First-principles data

Compound  Case  Method  Transition level above valence band (-3/-4) [eV]  Transition level below conduction band (-3/-4) [eV]
ilmenite-type CaSnO3  tin vacancy  r²SCAN with HSE06 band edges  3.71  1.09